{"formula": "orthorhombic Pt2CoFe", "sg": "Pmm2", "xc": "DFT-r2SCAN", "total magnetic moment per atom [μB per atom]": 1.51}
{"formula": "beta-Mg2SiO4", "xc": "r²SCAN+U, scaled to measurement", "Mn²⁺ luminescence energy from r2SCAN+U [eV]": 1.59}
{"formula": "Ca3B2N4", "sg": "Pnnm", "xc": "DFT-r2SCAN", "electron density-of-states effective mass [m0]": 0.45, "CB effective density of states at room temperature [per cm³]": 7.7e+18, "energy separation between the two lowest conduction bands [eV]": 0.80, "effective mass of holes [m0]": 1.1, "effective hole mass for density of states calculations [m0]": 1.1, "valence band effective density of states Nv at room temperature [per cm³]": 3.1e+19}
{"formula": "tetragonal AlGa2N3", "sg": "I-4m2", "case": "+0.8% uniaxial strain along [110]", "xc": "WC", "atomic volume [Å^3/atom]": 11.2}
{"formula": "orthorhombic CdMgSe2", "sg": "Pmc21", "case": "zinc-on-cadmium substitution (Zn_Cd), 1 in 8", "xc": "DFT-PBEsol", "energy of substitution [eV]": -0.12}
{"formula": "monoclinic ScB3O6", "sg": "C2", "case": "hole transport", "xc": "HSE06 + spin-orbit coupling", "Seebeck coefficient at 600 K and a carrier concentration of 1e+18 cm⁻³ [uV/K]": 691, "Seebeck coefficient at 600 K and a carrier concentration of 1e+19 cm⁻³ [uV/K]": 493, "Seebeck coefficient at 600 K and a carrier concentration of 1e+20 cm⁻³ [uV/K]": 297, "Seebeck coefficient at 600 K and a carrier concentration of 1e+21 cm⁻³ [uV/K]": 117}
{"formula": "Ba2GaSn2", "sg": "Amm2", "xc": "DFT-r2SCAN", "per-atom electron population of the occupied Ba(5p) states": 6.0, "centroid of the occupied Ba 5p PDOS (EF = 0) [eV]": -13.89, "per-atom electron population of the occupied Ga(4s) states": 1.3, "centroid of the occupied Ga 4s PDOS (EF = 0) [eV]": -6.20, "per-atom electron population of the occupied Ga(4p) states": 2.5, "centroid of the occupied Ga 4p PDOS (EF = 0) [eV]": -2.48}
{"formula": "monoclinic NiAgI4", "sg": "C2", "case": "+1.5% shear strain between [010] and [100]", "xc": "GAM", "maximum site-projected spin moment [μ_B]": 1.157}
{"formula": "monoclinic Zn2HgCs2SiTe6", "sg": "C2/c", "case": "temperature: 300", "xc": "Boltzmann equation in r²SCAN+rVV10", "r2SCAN BTE lattice thermal conductivity at room temperature, averaged over x, y and z [W/(m K)]": 0.38, "minimum over directions of the lattice thermal conductivity κl at room temperature from r2SCAN Boltzmann transport [W/(m K)]": 0.24, "r2SCAN Boltzmann-transport lattice thermal conductivity anisotropy (highest/lowest direction) at room temperature": 1.95, "mean relative phonon linewidth at room temperature (dispersion-corrected r2SCAN) [%]": 3.5, "coherence fraction κC/(κP + κC) at room temperature in vdW-corrected r2SCAN [%]": 34}
{"formula": "hexagonal GdCsS2", "sg": "P63/mmc", "xc": "r²SCAN+rVV10", "one-dimensional rms displacement of Cs atoms at 0 K [Å]": 0.045, "one-dimensional rms displacement of Gd atoms at 0 K [Å]": 0.035, "one-dimensional rms displacement of S atoms at 0 K [Å]": 0.052}
{"formula": "19H-SiC", "sg": "P3m1", "case": "hole transport", "xc": "HSE06 + spin-orbit coupling", "Seebeck coefficient at room temperature and a carrier concentration of 1e+18 cm⁻³ [uV/K]": 610, "Seebeck coefficient at room temperature and a carrier concentration of 1e+19 cm⁻³ [uV/K]": 412, "Seebeck coefficient at room temperature and a carrier concentration of 1e+20 cm⁻³ [uV/K]": 222, "Seebeck coefficient at room temperature and a carrier concentration of 1e+21 cm⁻³ [uV/K]": 70}
{"formula": "zinc-blende SiGe", "sg": "F-43m", "case": "pair made of a boron-on-germanium substitution and a germanium vacancy defect (B_Ge–Vac_Ge), an ordered alloy", "xc": "DFT-HSE06", "remark": "B_Ge–v_Ge(-2) can rearrange into a lower defect; v_Ge(-3) can rearrange into a lower defect", "binding energy of the complex for EF at the CBM (> 0 is attractive) [eV]": -0.46}
{"formula": "bismuth oxytelluride (101) [I4/mmm] covered by niobium arsenide (103) [I41md]", "xc": "r²SCAN+rVV10", "minimum atom–atom distance between film and substrate [Å]": 2.78}
{"formula": "tetragonal Pd2RhCo2", "sg": "I4/mmm", "case": "double counting: fixed, kelvin: 600", "xc": "PBEsol+DMFT at 600 K with a fixed double counting, paramagnetic", "gap in the paramagnetic DMFT spectral function [eV]": 0.0, "effective mass enhancement from dynamical mean-field theory": 3.40, "DMFT-calculated electronic heat capacity coefficient per f.u. [mJ/(mol K²)]": 97.6, "maximum single-axis long-lived local moment of the paramagnetic phase from DMFT [μ_B]": 1.50, "maximum instantaneous local moment along a single axis (DMFT) [μ_B]": 1.90}
{"formula": "orthorhombic Zr5SrN7", "sg": "Cmcm", "xc": "DFT-r2SCAN", "ΔHf [eV atom⁻¹]": -1.80}
{"formula": "monoclinic RuAsTe", "sg": "P21", "xc": "DFT-r2SCAN", "hole effective mass at 12 degrees from the crystallographic a direction [m0]": 0.62, "hole effective mass along b [m0]": 1.2, "hole effective mass at 12° from the c* axis [m0]": 3.4}
{"formula": "tetragonal AgPd2Ta", "sg": "P4/mmm", "xc": "DFT-r2SCAN", "ΔHf [eV atom⁻¹]": -0.25}
{"formula": "cubic FeRuZrGe", "sg": "F-43m", "xc": "SevenNet-0 (machine-learned potential)", "elastic stiffness coefficient c11 [GPa]": 184.5, "elastic stiffness coefficient c12 [GPa]": 154.7, "elastic stiffness coefficient c44 [GPa]": -61.96}
{"formula": "monoclinic AuUP2O8", "sg": "C2/m", "xc": "r²SCAN+U", "principal EFG component Vzz at the P site [×10²¹ V/m²]": -3.48, "phosphorus electric field gradient (EFG) asymmetry parameter": 0.33}
{"formula": "monoclinic C9H15N9OZn", "sg": "Cc", "xc": "r²SCAN+rVV10", "elastic modulus c11 [GPa]": 31.8, "elastic modulus c12 [GPa]": 18.3, "elastic modulus c13 [GPa]": 20.1, "elastic modulus c22 [GPa]": 29.1, "elastic modulus c23 [GPa]": 20.8, "elastic modulus c33 [GPa]": 30.9}
{"formula": "orthorhombic RhNb6Ti", "sg": "Cmmm", "xc": "DFT-r2SCAN", "mean atoms-in-molecules (AIM) charge on Ti [e]": 0.91, "mean atoms-in-molecules (AIM) charge on Nb [e]": 0.12, "mean atoms-in-molecules (AIM) charge on Rh [e]": -1.62}
{"formula": "hexagonal YHCl2", "sg": "P63/mmc", "xc": "HSE06+D3(BJ)", "atomic volume [Å^3/atom]": 18.8}
{"formula": "hexagonal GaZr4C2As", "sg": "P-6m2", "xc": "DFT-r2SCAN", "average interband ε₂ between 800 and 2500 nm": 19}
{"formula": "monoclinic Ru2Pr5O12", "sg": "C2/m", "xc": "DFT-r2SCAN", "mean atoms-in-molecules (AIM) charge on Pr [e]": 2.22, "mean atoms-in-molecules (AIM) charge on Ru [e]": 1.96, "mean atoms-in-molecules (AIM) charge on O [e]": -1.25}
{"formula": "(1 1 0) cubic BaKSb surface", "sg": "F-43m", "case": "17.3 Å film", "xc": "DFT-HSE06", "surface ionization potential (IP) [eV]": 3.34}
{"formula": "orthorhombic IrRh4La2B4", "sg": "Fmmm", "xc": "DFT-r2SCAN", "Rh–B nearest-neighbor distance [Å]": 2.13, "Ir–B nearest-neighbor distance [Å]": 2.19, "La–B nearest-neighbor distance [Å]": 3.05}
{"formula": "magnesium telluride (11-20) [P63mc] covered by SrIn2P2(0001) [P63/mmc]", "xc": "r²SCAN+rVV10", "work of separation [J/m^2]": 1.05, "minimum atom–atom distance between film and substrate [Å]": 2.81, "interfacial dipole energy [eV]": -0.0108}
{"formula": "tetragonal GaRuZr4", "sg": "P4/mcc", "xc": "PET-OMat-S (machine-learned potential)", "elastic stiffness coefficient c44 [GPa]": 35.51, "Poisson's ratio from the Hill-averaged bulk and shear moduli": 0.390, "speed of sound (longitudinal, polycrystalline) [km/s]": 4.269, "transverse wave speed cT in a polycrystalline solid [km/s]": 1.812, "Debye characteristic temperature from elastic data [K]": 223.4}
{"formula": "orthorhombic AgMnCaGe2", "sg": "F222", "xc": "SevenNet-l3i5 (machine-learned potential)", "atomic volume [Å^3/atom]": 19.9}
{"formula": "amorphous Ti0.6B0.4O1.8 on gallium nitride", "xc": "r²SCAN with hybrid band edges", "remark": "a learned potential made the glass; this method failed a lab check: barrier for electrons", "electron barrier height [eV]": 1.28}
{"formula": "cubic Li2NaSb", "sg": "Fm-3m", "case": "neutral antimony vacancy defect (Vac_Sb), 32-atom cell, from the pure elements", "xc": "MACE-MPA-0 (machine-learned potential)", "defect formation energy [eV]": 3.25}
{"formula": "tetragonal Nb2ScSi2", "sg": "P4/mbm", "xc": "DFT-r2SCAN", "atomic volume [Å^3/atom]": 16.4}